Within r²SCAN+rVV10, Lu5Bi3S12 (P21/m) is found to have a Fröhlich α<sub>e</sub> of 1.90, a large electron polaron binding energy of 59.0 meV, a Fröhlich α<sub>h</sub> of 2.28, a Fröhlich polaron binding energy for holes of 71.9 meV and a static dielectric constant used in the polaron calculation of 21.8.
Ag<sub>3</sub>FeV<sub>2</sub>O<sub>8</sub> (No. 15) (300 K) was studied in r²SCAN+U, where its third-order force as a percentage of the second-order force for classical thermal displacements equals 17, its percentage contribution of four-phonon processes to the scattering of heat-carrying phonons equals 12 and its percentage of κ<sub>lat</sub> carried by phonon coherences equals 50.
Within r²SCAN+U, TlFe(SO<sub>4</sub>)<sub>2</sub> (No. 148) is found to have an energy above the convex hull of 0.0 meV/atom, a calculated density of 4.47 g/cm^3 and a formation energy with SOC of -1.576 eV atom⁻¹.
the ZrO<sub>2</sub>/crystalline Rh interface, with 2 interfacial O atoms per nm² was studied in DFT (r2SCAN) (remark: a learned potential made the glass), where its work function Φ of the detached electrode equals 5.652 eV and its unrelaxed work of separation equals 1.709 J/m2.